Task: estimate the N12 result for 2H-niobium disulfide ((0001) in-plane biaxial strain of +2.25%).
Answer: density of states N(E) averaged over approximately EF ± 0.2 eV 1.024 states/eV per atom

Q: What does OFR2 give for Co1 Fe1 Ni2 (P4/mmm, #123)?
A: The density of states N(E) averaged over approximately EF ± 0.2 eV is 0.545 states/eV per atom, the mean magnitude of the group velocity on the Fermi surface is 4.053 10⁵ m/s, the spin polarisation of the electronic states near the Fermi level is -44.55 % and the maximum atom-resolved spin moment is 2.789 μ_B.

Task: estimate the GW (G₀W₀@PBEsol) result for nitinol (TiNi) (P4/nmm, #129).
Answer: density of states N(E) averaged over approximately EF ± 0.2 eV 1.329 states/eV per atom and mean magnitude of the group velocity on the Fermi surface 2.077 10⁵ m/s

Q: What does SG4 give for As1 Bi1 Tl2 (I-42d, #122) ((110) in-plane biaxial strain of -2.4%)?
A: The density of states N(E) averaged over approximately EF ± 0.2 eV is 0.170 states/eV per atom.

Q: What does HSE06 give for NiAs-type IrSn (P63/mmc, #194) (pressure: 1.5 GPa)?
A: The density of states N(E) averaged over approximately EF ± 0.2 eV is 0.286 states/eV per atom and the mean magnitude of the group velocity on the Fermi surface is 10.64 10⁵ m/s.

Task: estimate the rev-vdW-DF2 result for Ag1 Co4 Nb2 W1 (Pmmm, #47) (fixed Nb2WCo4Ni cell).
Answer: density of states N(E) averaged over approximately EF ± 0.2 eV 0.874 states/eV per atom

Task: estimate the HSE06 result for Ge3 Pt1 Sr1 (I4mm, #107).
Answer: density of states N(E) averaged over approximately EF ± 0.2 eV 0.286 states/eV per atom

Task: estimate the LDA result for Mo3 Ti1 (P21/m, #11).
Answer: density of states N(E) averaged over approximately EF ± 0.2 eV 0.641 states/eV per atom

Q: What does SCAN give for Ta5 V1 (P-3m1, #164) (remark: doubtful)?
A: The density of states N(E) averaged over approximately EF ± 0.2 eV is 1.356 states/eV per atom.

Task: estimate the r2SCAN result for FeTi2Te4 (C2/m).
Answer: density of states N(E) averaged over approximately EF ± 0.2 eV 0.801 states/eV per atom, Hill-averaged shear modulus GH 47.81 GPa, E_Hill 117.2 GPa, Poisson's ratio (Voigt–Reuss–Hill average) 0.226, longitudinal sound speed in the polycrystalline material 4.376 km s⁻¹ and polycrystalline transverse sound velocity 2.605 km s⁻¹

Task: estimate the r2SCAN result for MoW3 (P2/m).
Answer: density of states N(E) averaged over approximately EF ± 0.2 eV 0.427 states/eV per atom, mean magnitude of the group velocity on the Fermi surface 7.942 10⁵ m/s, direction-averaged ωp 7.593 eV and directionally averaged resistivity–mean free path product 8.160 10⁻¹⁶ Ω m²

Q: What does HSE06 give for Fe1 Pt4 Zn1 (P4/mmm, #123)?
A: The density of states N(E) averaged over approximately EF ± 0.2 eV is 0.345 states/eV per atom, the spin polarisation of the electronic states near the Fermi level is -19.18 % and the maximum atom-resolved spin moment is 3.669 μ_B.

Task: estimate the PBEsol result for As1 Hf4 N2 S1 (P-6m2, #187) (fixed Hf4C2AsS cell).
Answer: density of states N(E) averaged over approximately EF ± 0.2 eV 0.375 states/eV per atom

Task: estimate the r2SCAN result for Se3 Te1 (R-3c, #167) (remark: doubtful).
Answer: density of states N(E) averaged over approximately EF ± 0.2 eV 0.483 states/eV per atom

Task: estimate the r2SCAN result for SrAg2Hg6 (Immm) (on the lattice of SrMg2Hg6).
Answer: density of states N(E) averaged over approximately EF ± 0.2 eV 0.354 states/eV per atom

Task: estimate the HSE06 result for Hf3 Mg1 N1 (Pm-3m, #221).
Answer: density of states N(E) averaged over approximately EF ± 0.2 eV 0.516 states/eV per atom